DFT results

Calculations on KMnF4 (P21/c) with r2SCAN with spin–orbit coupling yield a μ₀M_spin of 0.55 T.